Simulation summary

1. BaZnTi2N4 (P213): PET-MAD, harmonic, at constant volume, on a structure that the potential relaxed and DFT didn't MLIP harmonic CV(298 K) 152.8 J/(mol K)
2. YAgAu4 (P6/mmm): r²SCAN energy above the convex hull 74 meV/atom, cohesive energy 3.91 eV atom⁻¹, D(EF) 0.37 per eV per atom, unrenormalised electronic heat capacity coefficient 5.28 mJ/(mol K²), calculated density 13.83 g/cm^3, spin-orbit-corrected formation energy per atom -0.463 eV atom⁻¹
3. Sn2GeSiO8 (C2/m): PET-OMAD-S (machine-learned potential) min. optical phonon freq. at Γ (imag. as negative) 121.4 cm⁻¹, mean coefficient of linear thermal expansion at T = 300 K 4.680 ppm/K, average Grüneisen parameter at 300 K 1.070, Cp at 300 K 213.0 J/(mol K), entropy at 298.15 K 182.5 J/(mol K)
4. Ru4Ir5 (I4/mmm): r²SCAN energy above the convex hull 27 meV/atom, cohesive energy 6.78 eV atom⁻¹, D(EF) 0.87 per eV per atom, unrenormalised electronic heat capacity coefficient 18.45 mJ/(mol K²), calculated density 18.14 g/cm^3, spin-orbit-corrected formation energy per atom -0.032 eV atom⁻¹
5. Y2Ni2In (Cmmm): r²SCAN vibrational contribution to the entropy at 50 K 22.0 J/(mol K), vibrational contribution to the entropy at 100 K 71.5 J/(mol K), vibrational contribution to the entropy at 200 K 145.0 J/(mol K), vibrational contribution to the entropy at 298 K 192.0 J/(mol K), vibrational contribution to the entropy at 600 K 277.5 J/(mol K), vibrational contribution to the entropy at 1000 K 341.0 J/(mol K)
6. ZrNi (Pmma): r²SCAN energy above the convex hull 75 meV/atom, cohesive energy 5.55 eV atom⁻¹, D(EF) 0.53 per eV per atom, unrenormalised electronic heat capacity coefficient 2.48 mJ/(mol K²), calculated density 7.57 g/cm^3 [measured: ZrNi (B33 (CrB type), Cmcm): cohesive energy 5.88 eV per atom; ZrNi (CrB type, Cmcm): Sommerfeld coefficient 4 mJ/(mol K²)]
7. TiMnNi2Ir2Al2 (P-4m2): r²SCAN energy above the convex hull 33 meV/atom, cohesive energy 5.59 eV atom⁻¹, D(EF) 0.39 per eV per atom, unrenormalised electronic heat capacity coefficient 7.36 mJ/(mol K²), calculated density 10.31 g/cm^3, spin-orbit-corrected formation energy per atom -0.749 eV atom⁻¹
8. MoNAs (Cmc21): PBEsol+DMFT electronic specific heat coefficient 1.920 mJ/(mol K²)
9. Cs5BaI8 (I-4): r2SCAN+rVV10 energy above the convex hull 61 meV/atom, cohesive energy 2.96 eV atom⁻¹, D(EF) 0.72 per eV per atom, unrenormalised electronic heat capacity coefficient 23.7 mJ/(mol K²), calculated density 4.43 g/cm^3, spin-orbit-corrected formation energy per atom -1.683 eV atom⁻¹
10. ZrRhPd (Cm): r²SCAN energy above the convex hull 51 meV/atom, cohesive energy 5.89 eV atom⁻¹, D(EF) 0.42 per eV per atom, unrenormalised electronic heat capacity coefficient 2.97 mJ/(mol K²), calculated density 10.1 g/cm^3
11. Hf2Zr3TiN6 (P-62m): PBEsol+DMFT electronic specific heat coefficient 8.23 mJ/(mol K²)
12. HfTi2AlB (P4/mmm), same cell size and shape as HfTi2InB: PBEsol+DMFT electronic specific heat coefficient 8.355 mJ/(mol K²)
13. PrNiSi (P4/nmm): PBEsol+DMFT electronic specific heat coefficient 7.122 mJ/(mol K²)
14. Y2Ni4AlSi3 (P-4m2), (001) plane strained biaxially by +1.6%, remaining dimensions unchanged: PBEsol+DMFT electronic specific heat coefficient 14.58 mJ/(mol K²)
15. Hf2Ir2Co2GaAl (P-4m2), -0.8% biaxial strain parallel to (001): PBEsol+DMFT electronic specific heat coefficient 37.576 mJ/(mol K²)
16. Yb7Al5Ge8 (C2/m): r²SCAN energy above the convex hull 0.0 meV/atom, cohesive energy 3.83 eV atom⁻¹, D(EF) 0.54 per eV per atom, unrenormalised electronic heat capacity coefficient 25.6 mJ/(mol K²), calculated density 7.59 g/cm^3, spin-orbit-corrected formation energy per atom -0.678 eV atom⁻¹
17. 1T-HfTe2 (P-3m1): r2SCAN+rVV10 vibrational contribution to the entropy at 50 K 22.2 J/(mol K), vibrational contribution to the entropy at 100 K 57.3 J/(mol K), vibrational contribution to the entropy at 200 K 103.8 J/(mol K), vibrational contribution to the entropy at 298 K 132.6 J/(mol K), vibrational contribution to the entropy at 600 K 184.2 J/(mol K), vibrational contribution to the entropy at 1000 K 222.3 J/(mol K)
18. Cu3SeS2 (Imm2): r2SCAN, harmonic r2SCAN first phonon gap ω_top/ω_bottom (no gap = 1) 1.03, r2SCAN-calculated energy of zero-point motion 34.3 meV/atom, DFT (r2SCAN) vibrational entropy at T = 298 K 199.2 J/(mol K)
19. TaNiAgAl (F-43m): PBEsol+DMFT electronic specific heat coefficient 7.380 mJ/(mol K²)
20. Y3Ni4Zn7 (C2/m): r²SCAN energy above the convex hull 36 meV/atom, cohesive energy 3.33 eV atom⁻¹, D(EF) 0.50 per eV per atom, unrenormalised electronic heat capacity coefficient 16.7 mJ/(mol K²), calculated density 7.07 g/cm^3
21. ordered Mg0.5Cd0.5Te (I-42d): r2SCAN+rVV10 vibrational contribution to the entropy at 50 K 17.4 J/(mol K), vibrational contribution to the entropy at 100 K 38.0 J/(mol K), vibrational contribution to the entropy at 200 K 66.6 J/(mol K), vibrational contribution to the entropy at 298 K 85.4 J/(mol K), vibrational contribution to the entropy at 600 K 119.4 J/(mol K), vibrational contribution to the entropy at 1000 K 144.6 J/(mol K)
22. La2NiAl7Ge4 (P-421m): r²SCAN energy above the convex hull 12 meV/atom, cohesive energy 4.31 eV atom⁻¹, D(EF) 0.23 per eV per atom, unrenormalised electronic heat capacity coefficient 7.6 mJ/(mol K²), calculated density 4.94 g/cm^3
23. YbPt2Si (Pnma): r²SCAN energy above the convex hull 22 meV/atom, cohesive energy 5.65 eV atom⁻¹, D(EF) 1.33 per eV per atom, unrenormalised electronic heat capacity coefficient 12.60 mJ/(mol K²), calculated density 14.24 g/cm^3, spin-orbit-corrected formation energy per atom -1.135 eV atom⁻¹
24. Sr6FeIr2O12 (C2/m): r2SCAN+U CV at 50 K 90 J/(mol K), CV at 100 K 227 J/(mol K), CV at 200 K 374 J/(mol K), CV at 298 K 437 J/(mol K), CV at 600 K 498 J/(mol K), CV at 1000 K 514 J/(mol K)